Calculated properties

MgZn2S3 in P3m1 / PBEsol on HSE06 bands + SOC / electron mobility at 300 K (mean over directions): 348.6 cm²/(V s) / electron mobility at 300 K (in the basal plane): 356.4 cm²/(V s) / electron mobility at 300 K (along c): 333.1 cm²/(V s) / hole mobility at 300 K (mean over directions): 21.72 cm²/(V s) / hole mobility at 300 K (in the basal plane): 29.12 cm²/(V s) / hole mobility at 300 K (along c): 6.917 cm²/(V s)
BaZrN2 in P4/nmm / PBEsol on HSE06 bands + SOC / electron mobility at 300 K (mean over directions): 82.58 cm²/(V s) / electron mobility at 300 K (in the basal plane): 123.8 cm²/(V s) / electron mobility at 300 K (along c): 0.112 cm²/(V s) / hole mobility at 300 K (mean over directions): 45.48 cm²/(V s) / hole mobility at 300 K (in the basal plane): 61.67 cm²/(V s) / hole mobility at 300 K (along c): 13.09 cm²/(V s)
MgGa2PbN4 in Pmm2 / PBEsol on HSE06 bands + SOC / electron mobility at 300 K (mean over directions): 1501 cm²/(V s) / hole mobility at 300 K (mean over directions): 21.51 cm²/(V s)
rock-salt CaSe in Fm-3m / PBEsol on HSE06 bands + SOC / electron mobility at 300 K (mean over directions): 67.22 cm²/(V s) / electron mobility at 300 K (along the stress): 67.22 cm²/(V s) / electron mobility at 300 K (across the stress, on average): 67.22 cm²/(V s) / hole mobility at 300 K (mean over directions): 39.38 cm²/(V s) / hole mobility at 300 K (along the stress): 39.38 cm²/(V s) / hole mobility at 300 K (across the stress, on average): 39.38 cm²/(V s)